DFT results

Calculations on Sc₂O in I4₁/amd, #141 (compare: mixture) with RPBE yield a volume V from the Hammer–Hansen–Nørskov functional (RPBE) of 16.17 Å³ per atom and a RPBE formation energy of -1.835 eV per atom.